Simulation summary

NiCrO3 in R-3 / r²SCAN+U / mass per unit volume 5.53 g cm⁻³ / density of states at the Fermi energy 0.40 per eV per atom